Calculated properties

crystal  symmetry  system  functional  γel [mJ/(mol K²)]
A15 Mo3Ge  -  -  PBEsol+DMFT  5.400
D019 AlTi3  -  +5.4% shear strain between [1-100] and [0001]  PBEsol+DMFT  7.284
tetragonal W12AlNb2  I4/m  -  PBEsol+DMFT  18.41
tetragonal Al3NiCo2  P4/mmm  -  PBEsol+DMFT  11.016
tetragonal CoZn3N  P4/mmm  -1% uniaxial strain along [001]  PBEsol+DMFT  9.100
tetragonal AlCuAg2Se4  I-4  +3.6% uniaxial strain along [001]  PBEsol+DMFT  18.016
hexagonal InCo3Sc2  P6_3/mmc  -  PBEsol+DMFT  30.846
hexagonal Cr3N  P6_322  -4.5% biaxial strain in the (0001) plane, other dimensions held  PBEsol+DMFT  9.984
orthorhombic CoIr2Nb  Cmcm  -  PBEsol+DMFT  5.556
trigonal Mo2WO8  P-3m1  -3% biaxial strain in the (0001) plane  PBEsol+DMFT  6.79
orthorhombic Ru2CuAg3  Amm2  -1.5% biaxial strain in the (001) plane  PBEsol+DMFT  43.218
Ti5FeZn4  P4/mmm  on the lattice of Zr5FeZn4  PBEsol+DMFT  38.52
orthorhombic NiCo4  Immm  -  PBEsol+DMFT  78.15
monoclinic Mo3Ti4  Cm  at 15 GPa  PBEsol+DMFT  22.736
orthorhombic VS2  Cmce  -  PBEsol+DMFT  11.091
tetragonal Co2SmGe2  I4/mmm  -  PBEsol+DMFT  9.115
tetragonal AgNi4Ca2P3  P-4m2  -  PBEsol+DMFT  17.76
orthorhombic Ni5MgP2  Immm  -  PBEsol+DMFT  15.480
cubic RuTi15  Pm-3m  -  PBEsol+DMFT  82.90
trigonal SnTiMoS6  P3m1  -  PBEsol+DMFT  5.121
TiPtS2Se2  P-3m1  at 6 GPa  PBEsol+DMFT  4.362
orthorhombic AuPd2V  Fmmm  -  PBEsol+DMFT  33.552
monoclinic ordered W0.25Mo0.75P1.5Sb0.25As0.25  Cm  -  PBEsol+DMFT  1.302
monoclinic Sn2TiIn3O6  C2/m  C2/m order with 67% unlike pairs  PBEsol+DMFT  31.58